compound, space group, system, experiment, functional, remark, result
Fm-3m YH2(111) on Pnma Cd2GeAs4(100), -, -, -, r2SCAN+rVV10, this method failed a lab check: work of separation, separation work 1.62 J/m2
orthorhombic Ag2Ir4B3, "Amm2, #38", 193Ir Mössbauer spectrum, -, r2SCAN meta-GGA, -, mean isomer shift δ with respect to metallic iridium -0.52 mm/s
monoclinic Sn5CaTe6, "C2/m, #12", -, -, r2SCAN+rVV10, -, incompressibility 46 GPa
Ca5Al2Bi, I4/mcm, -, -, r2SCAN meta-GGA, -, ρλ along the worst axis 56.0 ×10⁻¹⁶ Ω m²; spin polarization of the current -20 %
Bi2CuO4, P4/ncc, -, density 8.56 g/cm³, r2SCAN meta-GGA, -, energy above hull (E_hull) 0.0 meV atom⁻¹; cohesive energy 3.99 eV per atom; mass density 8.58 g/cm³; SOC-corrected formation energy -1.043 eV per atom
monoclinic K6NaCaScC6N12, "P2/m, #10", -, -, Boltzmann equation in the hybrid HSE06, -, wave-like tunneling fraction of κ_L at 300 K from the Boltzmann transport equation with HSE06 40.20 %; HSE06 Boltzmann-transport lattice thermal conductivity anisotropy (highest/lowest direction) at 300 K 1.50; lowest principal lattice thermal conductivity (LTC) at 300 K from an HSE06 phonon BTE calculation 0.97 W/m-K; mean ratio of phonon linewidth to phonon frequency at 300 K from the Boltzmann equation with HSE06 force constants 5.62 %; average lattice thermal conductivity at 300 K (HSE06) 1.19 W/m-K
orthorhombic AlGa2Pt2NiZr3, "Amm2, #38", -, -, r2SCAN meta-GGA, -, R at λ = 450 nm 49 %; R at λ = 550 nm 53 %; R at λ = 633 nm 57 %; R at λ = 650 nm 58 %
CoGaGe, -, "(110) film, about 10 Å thick (on the ordered crystal's own axes), with Fe for the outermost Co", -, DFT-LDA, -, net magnetization 0.2 μ_B/atom
tetragonal Zn4Y3Ca, "P4/mmm, #123", -, -, r2SCAN meta-GGA, -, real part of the relative permittivity at 633 nm 1.8; imaginary part of the dielectric function at 633 nm 16
tetragonal Ga16Cu3Sc4, "P4/mmm, #123", -, -, r2SCAN meta-GGA, -, E_f -0.3 eV per atom
CdCl2-type NiCl2, -, at T = 600 K, -, r2SCAN+U+rVV10, -, median mean free path of heat carriers 9.6 nm; median v_g (heat carriers) 2.9 km s⁻¹; median phonon lifetime (heat-carrying modes) 2.8 ps
orthorhombic TiAg3F8, "C222, #21", -, -, r2SCAN meta-GGA, -, volume magnetization μ_0M 0.056 T; degree of spin polarisation at the Fermi energy -98 %
Ti4Mn3Au, P4/mmm, -, -, r2SCAN meta-GGA, -, free-carrier plasma energy without interband screening 3.71 eV; first (lowest) plasmon energy 14.74 eV; solar absorptance α_s (opaque) 42 %; luminous transmittance of a 10 nm thick film 18 %; width of the energy range where the principal components of Re ε differ in sign 0.00 eV; average interband contribution to Im(ε) in the 800–2500 nm range 36
tetragonal SnRu2Sc3, "P4/mmm, #123", -, -, r2SCAN meta-GGA, -, cell volume per atom 18 A^3/atom
GST(0001) (P-3m1) on top of MgAs4(100) (P41212), -, -, -, r2SCAN+rVV10 with HSE06 band edges, -, VBO (Ge2Sb2Te5 − MgAs4) 0.258 eV; CBO (Ge2Sb2Te5 − MgAs4) -0.812 eV
rhombohedral Bi2Te2S, "R3m, #160", -, -, r2SCAN+rVV10 and r2SCAN, -, strongest IR peak position 64 cm-1; intensity of the strongest IR band 1975 km/mol; sum of infrared (IR) band intensities 3867 km/mol; highest polar longitudinal optical phonon frequency 216 cm-1